r²SCAN predicts that Ag4In4La3 (Immm, orthorhombic) has a total magnetic moment per formula unit of 1.0 μB.
r2SCAN+U gives BaLiMnO3 (Immm, orthorhombic) a magnetic moment per formula unit of 4.00 μB.